compound	space group	theory	remark	E_mix (ref. YAlI4 and YInI4, both C2/m) [meV/atom]
Y2AlInI8	P-1, #2	HSE06	doubtful: it includes the strain energy of another functional's geometry	2.840